{"formula": "orthorhombic CrCa3N4", "sg": "Pmn21, no. 31", "xc": "DFT (r2SCAN)", "remark": "elastically unstable", "crystallographic density D_x [g/cm^3]": 3.06}
{"formula": "monoclinic Cr2CoSe4", "sg": "C2/m, no. 12", "case": "for T = 600 K", "xc": "DFT (r2SCAN)", "lattice contribution to the thermal conductivity along a within one grain of size 100 nm [W/(m K)]": 1.1, "b-axis lattice thermal conductivity of a single 100 nm grain [W/(m K)]": 1.7, "κ_L along c in a single 100 nm grain [W/(m K)]": 1.6}
{"formula": "Au8ZnGa2", "sg": "P-1", "xc": "DFT (r2SCAN)", "elastic constant C11 [GPa]": 170, "elastic constant C12 [GPa]": 121, "elastic constant C13 [GPa]": 114, "elastic constant C22 [GPa]": 125, "elastic constant C23 [GPa]": 112, "elastic constant C33 [GPa]": 171}
{"formula": "tetragonal WNb4", "sg": "I4/m, no. 87", "case": "(001) biaxial strain, ε = +1.5%", "xc": "DFT-PBEsol", "atomic volume [Å3/atom]": 17.3}
{"formula": "orthorhombic W2TaB", "sg": "Pmmn, no. 59", "case": "(001) slab", "xc": "DFT (r2SCAN)", "work function Φ [eV]": 4.22}
{"formula": "orthorhombic Mo2O11P2", "sg": "Pnma, no. 62", "xc": "DFT (r2SCAN)", "⟨q_Bader⟩(Mo) [e]": 2.92, "⟨q_Bader⟩(P) [e]": 3.91, "⟨q_Bader⟩(O) [e]": -1.24}
{"formula": "monoclinic InKP2O7", "sg": "P21/c, no. 14", "xc": "r2SCAN shifted to the HSE06 gap", "direct absorption onset at α = 1 μm⁻¹ [eV]": 6.93, "computed absorption edge offset above E_g [eV]": 0.92, "direct absorption onset at α = 10 μm⁻¹ [eV]": 7.67, "coefficient of direct absorption for 589 nm light [per μm]": 0.00, "limiting efficiency of a 0.5-micrometre-thick solar cell based on the direct absorption spectrum [%]": 0.0}
{"formula": "triclinic SnMn2TlO6", "sg": "P1, no. 1", "xc": "r2SCAN+U shifted to the HSE06 gap", "long-wavelength limit of the optical refractive index n_∞": 2.39, "electronic dielectric constant": 5.69, "589 nm refractive index": 3.13, "birefringence in the long-wavelength limit": 0.250, "589 nm birefringence": 1.024, "direct absorption onset at α = 1 μm⁻¹ [eV]": 1.78}
{"formula": "triclinic Zn16Ge15BiSb31Se", "sg": "P1, no. 1", "xc": "HSEsol", "formation energy from the elements [eV per atom]": -0.05}
{"formula": "rhombohedral FeInB2O6", "sg": "R-3, no. 148", "case": "[11-20] axis strained uniaxially by +1%", "xc": "MACE-MPA-0 (machine-learned potential)", "remark": "not the ground state; without LO-TO splitting", "top zone-centre optical mode [cm⁻¹]": 1133}
{"formula": "rhombohedral GaAu2AgSc4", "sg": "R-3m, no. 166", "xc": "DFT (r2SCAN)", "Ga 4s orbital occupancy per atom": 1.3, "DOS-weighted average of E − E_F over occupied Ga 4s states [eV]": -6.56, "Ga 4p orbital occupancy per atom": 2.9, "DOS-weighted average of E − E_F over occupied Ga 4p states [eV]": -2.37}
{"formula": "monoclinic PtNiSb4", "sg": "P2/m, no. 10", "xc": "DFT (r2SCAN)", "product of resistivity and electron mean free path along the least favourable axis [×10⁻¹⁶ Ω m²]": 31.2}
{"formula": "monoclinic Ga3Cu7Y2", "sg": "P2/m, no. 10", "xc": "DFT (r2SCAN)", "width of the hyperbolic frequency range [eV]": 0.00, "average interband dielectric loss factor ε″ over the 800–2500 nm band": 36}
{"formula": "orthorhombic Sn2Ca5As6", "sg": "Pbam, no. 55", "xc": "DFT (r2SCAN)", "magnetization M [μ_B/atom]": 0.00}
{"formula": "monoclinic Ac2PbCaO6", "sg": "P21/c, no. 14", "xc": "DFT (r2SCAN)", "V_zz(Ac) [×10²¹ V/m²]": -28.8, "Ac-site field-gradient asymmetry parameter": 0.32}
{"formula": "monoclinic CoFe3V", "sg": "P21/m, no. 11", "xc": "DFT (r2SCAN)", "plasma frequency [eV]": 3.95, "r.m.s. Fermi speed [×10⁵ m/s]": 3.87, "ρ·λ [×10⁻¹⁶ Ω m²]": 13.0, "smallest intraband plasma frequency [eV]": 3.60, "ħω_p (max) [eV]": 4.16, "product of bulk resistivity and mean free path (ρ_0λ) along the optimal axis [×10⁻¹⁶ Ω m²]": 11.9}
{"formula": "rhombohedral W3MnK2O12", "sg": "R-3m, no. 166", "xc": "r2SCAN+U", "site-averaged Mn spin moment (incl. induced contributions) [Bohr magnetons]": 3}
{"formula": "cubic Ru4Ca3Ge4", "sg": "I-43m, no. 217", "xc": "DFT (r2SCAN)", "magnitude of e²qQ/h at the Ru site [MHz]": 48.9, "highest zero-field quadrupole resonance frequency of the Ru nuclei [MHz]": 14.7, "V_zz(Ge) [×10²¹ V/m²]": -10.0, "Ge-site field-gradient asymmetry parameter": 0.00, "magnitude of e²qQ/h at the Ge site [MHz]": 47.5, "highest zero-field quadrupole resonance frequency of the Ge nuclei [MHz]": 7.91}
{"formula": "triclinic Ir7HoSr24O48", "sg": "P-1, no. 2", "xc": "DFT (r2SCAN)", "formation energy from the elements [eV per atom]": -2.34}
{"formula": "monoclinic SnIn2YSe4", "sg": "P2/m, no. 10", "xc": "r2SCAN+rVV10", "plasma frequency [eV]": 2.50, "r.m.s. Fermi speed [×10⁵ m/s]": 4.59, "ρ·λ [×10⁻¹⁶ Ω m²]": 39.7, "smallest intraband plasma frequency [eV]": 1.35, "ħω_p (max) [eV]": 3.01, "product of bulk resistivity and mean free path (ρ_0λ) along the optimal axis [×10⁻¹⁶ Ω m²]": 28.8}
{"formula": "cubic IrRhNb6", "sg": "Pm-3, no. 200", "xc": "DFT (r2SCAN)", "imaginary part of the dielectric constant due to interband transitions at 3 eV": 20, "imaginary part of the dielectric constant due to interband transitions at 5 eV": 14}
{"formula": "orthorhombic AlGa2Pt2NiTi3", "sg": "Amm2, no. 38", "xc": "DFT (r2SCAN)", "magnitude of e²qQ/h at the Ga site [MHz]": 18.2, "highest zero-field quadrupole resonance frequency of the Ga nuclei [MHz]": 9.40, "V_zz(Al) [×10²¹ V/m²]": 1.29, "Al-site field-gradient asymmetry parameter": 0.37, "magnitude of e²qQ/h at the Al site [MHz]": 4.59, "highest zero-field quadrupole resonance frequency of the Al nuclei [MHz]": 1.34}
{"formula": "Pm-3m YAg(100) on P-1 HfZrO4(001) [baddeleyite (001)]", "xc": "r2SCAN+rVV10 with HSE06 band edges", "remark": "this method failed a lab check: a barrier's change between two metals on one substrate", "n-SBH [eV]": 0.74, "p-SBH [eV]": 4.63}
{"formula": "tetragonal Cu2CaS2", "sg": "I41/amd, no. 141", "xc": "DFT (r2SCAN)", "effective mass of electrons [m₀]": 0.34}
{"formula": "hexagonal CoEuOS", "sg": "P63mc, no. 186", "xc": "DFT (r2SCAN)", "√⟨u²⟩ per Cartesian component for Eu at 298 K [angstrom]": 0.088, "√⟨u²⟩ per Cartesian component for Co at 298 K [angstrom]": 0.090, "√⟨u²⟩ per Cartesian component for O at 298 K [angstrom]": 0.091, "√⟨u²⟩ per Cartesian component for S at 298 K [angstrom]": 0.087}
{"formula": "monoclinic In2Ag2SiS6", "sg": "Cc, no. 9", "case": "for T = 300 K", "xc": "DFT (r2SCAN)", "κ_ph ∥ a [W/(m K)]": 0.62, "lattice thermal conductivity along [010] [W/(m K)]": 0.51, "c-axis lattice thermal conductivity [W/(m K)]": 0.74}
{"formula": "tetragonal ordered Hf3In0.5Al0.5", "sg": "P4/mmm, no. 123", "xc": "DFT (r2SCAN)", "plasma frequency [eV]": 3.26, "r.m.s. Fermi speed [×10⁵ m/s]": 3.40, "ρ·λ [×10⁻¹⁶ Ω m²]": 16.4, "smallest intraband plasma frequency [eV]": 3.15, "ħω_p (max) [eV]": 3.32, "product of bulk resistivity and mean free path (ρ_0λ) along the optimal axis [×10⁻¹⁶ Ω m²]": 15.8}
{"formula": "orthorhombic Al6Sc5Y", "sg": "Immm, no. 71", "xc": "DFT (r2SCAN)", "unscreened free-carrier plasma energy ħω_p [eV]": 3.27, "lowest volume plasmon energy E_p [eV]": 14.39, "−ε′/ε″ (633 nm)": 0.02, "solar absorptance of an opaque sample [%]": 43, "visible transmittance T_vis at a film thickness of 10 nm [%]": 17, "width of the hyperbolic frequency range [eV]": 0.00}
{"formula": "tetragonal Pd3TiSr2Sb4", "sg": "P-4m2, no. 115", "xc": "DFT (r2SCAN)", "Sb 5p orbital occupancy per atom": 3.8, "DOS-weighted average of E − E_F over occupied Sb 5p states [eV]": -3.31}
{"formula": "trigonal SnAg2Au", "sg": "P3m1, no. 156", "xc": "WC", "average DOS within approximately ±0.2 eV of the Fermi level [states/eV per atom]": 0.304, "⟨v_F⟩ [10⁵ m/s]": 11.03}
{"formula": "rock-salt TmSb", "xc": "hybrid DFT (HSE06)", "intrinsic Seebeck coefficient at 300 K [μV K⁻¹]": -5, "intrinsic Seebeck coefficient at 600 K [μV K⁻¹]": -9, "intrinsic Seebeck coefficient at 900 K [μV K⁻¹]": -13}
{"formula": "ZnMo2O5", "sg": "P3m1", "xc": "DFT (r2SCAN)", "formation energy from the elements [eV per atom]": -2.00}